Computed values

[r²SCAN] monoclinic hafnium dioxide (space group P21/c, #14), (Mg(Hf) + Li(i)) complex: metastable (-1/0) CTL above the VBM = 0.12 eV